SrZnGaAl2 (I4mm) by r²SCAN → average QTAIM charge of Sr 1.34 e, average QTAIM charge of Zn -1.22 e, average QTAIM charge of Ga -1.62 e, average QTAIM charge of Al 0.75 e
Hf2FeCu3Al2 (P3m1) by r²SCAN → average QTAIM charge of Hf 1.55 e, average QTAIM charge of Fe -1.44 e, average QTAIM charge of Cu -1.43 e, average QTAIM charge of Al 1.31 e
Ba5Al5Bi (P-6m2) by r²SCAN → average QTAIM charge of Ba 1.07 e, average QTAIM charge of Al -0.70 e, average QTAIM charge of Bi -1.88 e
CaAu2GaGe (P4/nmm) by r²SCAN → average QTAIM charge of Ca 1.46 e, average QTAIM charge of Au -0.97 e, average QTAIM charge of Ga 0.41 e, average QTAIM charge of Ge 0.07 e
FeIrCl6 (P-31c) by r2SCAN+U+rVV10 → average QTAIM charge of Fe 1.65 e, average QTAIM charge of Ir 1.06 e, average QTAIM charge of Cl -0.45 e
Sc4TiN5 (I4/mmm) by r²SCAN → average QTAIM charge of Sc 1.85 e, average QTAIM charge of Ti 1.92 e, average QTAIM charge of N -1.87 e
Mg2Pd3Zn6 (P-1) by r²SCAN → average QTAIM charge of Mg 1.57 e, average QTAIM charge of Pd -1.01 e, average QTAIM charge of Zn -0.02 e
double perovskite Gd2MgIrO6 by r²SCAN → average QTAIM charge of Gd 2.16 e, average QTAIM charge of Mg 1.75 e, average QTAIM charge of Ir 1.69 e, average QTAIM charge of O -1.29 e
Nd2AuP2O (C2/m) by r²SCAN → average QTAIM charge of Nd 1.91 e, average QTAIM charge of Au -0.54 e, average QTAIM charge of P -0.94 e, average QTAIM charge of O -1.39 e
Ta3GaB2 (P6_3/mmc) by r²SCAN → average QTAIM charge of Ta 1.38 e, average QTAIM charge of Ga -0.71 e, average QTAIM charge of B -1.71 e
CuScSnSe2S (Cmcm) by r²SCAN → average QTAIM charge of Cu 0.37 e, average QTAIM charge of Sc 1.79 e, average QTAIM charge of Sn 1.09 e, average QTAIM charge of Se -1.05 e, average QTAIM charge of S -1.16 e
In3PTe3 (Pmn2_1) by r2SCAN+rVV10 → average QTAIM charge of In 0.85 e, average QTAIM charge of P -0.94 e, average QTAIM charge of Te -0.54 e
CaAgSn (P-6m2) by r²SCAN → average QTAIM charge of Ca 1.39 e, average QTAIM charge of Ag -0.64 e, average QTAIM charge of Sn -0.74 e
PbBAsO5 (P3_1) by r²SCAN → average QTAIM charge of Pb 1.56 e, average QTAIM charge of B 2.44 e, average QTAIM charge of As 2.82 e, average QTAIM charge of O -1.36 e
Pd7Cu (Fm-3m) by r²SCAN → average QTAIM charge of Pd -0.05 e, average QTAIM charge of Cu 0.32 e
HfCoSi (Cmcm) by r²SCAN → average QTAIM charge of Hf 1.53 e, average QTAIM charge of Co -0.81 e, average QTAIM charge of Si -0.72 e